Computed values

- CePa9O20 (P-1): r2SCAN calculated whole band gap of the insulating spin 0.36 eV
- Sc3MnC4 (Immm): r2SCAN net magnetic moment 0.00 μB/atom
- Ba3 Ge4 Si2 (C2/m, #12): r2SCAN bulk modulus 44 GPa
- C3 Hf4 O1 (Cmmm, #65): r2SCAN formation energy -1.54 eV/atom